With mBJ, we obtain for K2GeSi (P23, #195) a computed mBJ band gap indirectness (E_dir − Eg) of 0.00 eV.